(111)-oriented Heusler Co2TiSn surface; PBEsol; work function Φ 3.29 eV
(001)-oriented SrCu3O4 surface (P4/mmm, tetragonal), Sr-terminated, with Cu3O4 beneath; r2SCAN; work function Φ 2.19 eV